First-principles data

Within r²SCAN+rVV10, gallium tantalate (GaTaO4) (P-42c, no. 112) is found to have a cell volume V (12 atoms) of 205.1 Å³.

Within DFT (r2SCAN), ScRhPdSn2 (P3m1, no. 156) is found to have a cell volume V of 98.60 Å³ and a number of formula units Z of 1.

Within DFT (r2SCAN), CoPtNi3Al5 (I4/mmm, no. 139) is found to have a cell volume V of 490.7 Å³ and a number of atoms in the cell of 40.

YCu2Ga2 (P4/nmm, no. 129) was studied in DFT-LDA, where its cell volume V equals 158.9 Å³ and its number of formula units Z equals 2.